First-principles data

## niobium monosulfide [P-6m2]
r²SCAN results
cell volume (Z = 1): 31.26 Å³
volume per atom: 15.63 Å³

## Bi2N [R-3m]
HSE06+D3(BJ) results
unit cell volume (hexagonal axes): 363.5 Å³
number of atoms in the cell: 18
volume per atom: 20.20 Å³

## Sc2Se [P-3m1]
r2SCAN+rVV10 results
volume of the conventional unit cell (9 atoms): 203.1 Å³

## tungsten mononitride [Fm-3m]
GGA-PBEsol results
unit cell volume (Z = 4): 80.09 Å³

## trinickel aluminide [Cmmm]
EAM (force field) results
cell volume V: 88.44 Å³
number of formula units Z: 2
volume per atom: 11.06 Å³

## C20H16Br4InS8Se8 [P-1]
r2SCAN+D3(BJ) results
volume of the unit cell (Z = 2): 1829 Å³

## C3Si11 [R3m]
r²SCAN results
unit cell volume (hexagonal axes, 42 atoms): 656.0 Å³
volume per atom: 15.62 Å³

## bismuth oxysulfide [Pnnm]
r²SCAN results
conventional cell volume (Z = 2): 180.5 Å³

## InNiPtTi [F-43m]
r²SCAN results
conventional cell volume (Z = 4): 246.7 Å³

## indium antimonide [Immm]
LDA results
unit cell volume: 104.9 Å³
number of atoms in the cell: 4
volume per atom: 26.22 Å³

## CuF6Mo [P-1]
r2SCAN+U results
unit cell volume: 103.0 Å³
number of atoms in the cell: 8

## InNi2Sb [Pmma]
PET-OMat-S (machine-learned potential) results
conventional cell volume: 139.9 Å³
number of formula units Z: 2
volume per atom: 17.49 Å³

## YSc2ZnN [P4/mmm]
HSE results
unit-cell volume: 92.76 Å³
number of formula units Z: 1
volume per atom: 18.55 Å³

## MnSb4Se8 [R-3m]
GGA-PBEsol results
conventional cell volume (hexagonal axes, 39 atoms): 971.0 Å³

## CuMg3Pd [Cmcm]
r²SCAN results
unit cell volume: 336.6 Å³
number of atoms in the cell: 20

## O6Sr2TaV [I4/m]
r2SCAN+U results
unit cell volume (Z = 2): 249.0 Å³

## Mo5Se3Te7 [R3m]
r2SCAN+rVV10 results
cell volume (hexagonal axes): 1084 Å³
number of atoms in the cell: 45

## AlGa2InSb4 [P-42m]
optB88-vdW results
unit cell volume: 255.9 Å³
number of formula units Z: 1
volume per atom: 31.99 Å³

## Y4SeO2 [R-3m]
r²SCAN results
cell volume V (hexagonal axes, 21 atoms): 411.7 Å³
volume per atom: 19.60 Å³

## Co3Cu2Ho [P6/mmm]
r²SCAN results
conventional cell volume (Z = 1): 83.40 Å³

## GePdS [Pca21]
r²SCAN results
cell volume (Z = 4): 207.1 Å³
volume per atom: 17.26 Å³

## Ga3InN4 [P1]
GFN1-xTB (tight binding) results
unit cell volume: 111.2 Å³
number of formula units Z: 1
volume per atom: 13.91 Å³

## Sc2Ni3Ga5 [Cmc21]
r²SCAN results
conventional cell volume: 595.2 Å³
number of atoms in the cell: 40
volume per atom: 14.88 Å³

## Ti3Co20B6 [Fm-3m]
r²SCAN results
unit cell volume (Z = 4): 1144 Å³

## ZrTi2Ru [P4/nmm]
r²SCAN results
unit-cell volume (Z = 2): 138.8 Å³

## CdMgZn4O6 [Cm]
MACE-MPA-0+D3(BJ) (machine-learned potential) results
volume of the unit cell (Z = 2): 305.8 Å³

## calcium metavanadate [C2/m]
r2SCAN+U results
volume of the unit cell (18 atoms): 255.2 Å³

## As2LaP3 [P21/m]
HSE results
unit cell volume (Z = 2): 272.6 Å³

## AgErSn [P63mc]
r²SCAN results
cell volume: 139.1 Å³
number of formula units Z: 2
volume per atom: 23.19 Å³

## Al9Ir3MoPt3W8 [P1]
HSE results
remark: doubtful: the cell isn't fully relaxed
unit cell volume (Z = 1): 363.1 Å³
volume per atom: 15.13 Å³

## B2RuY [Pnma]
r2SCAN+rVV10 results
volume of the conventional unit cell (16 atoms): 197.6 Å³

## IrRhPb4 [P4/mmm]
GGA-PBEsol results
unit cell volume: 142.5 Å³
number of atoms in the cell: 6